Computed values

formula; symmetry; functional; electronic specific heat coefficient Cel/T [mJ/(mol K²)]
Cr2Co3Ir3; Fmmm; PBEsol+DMFT; 55.440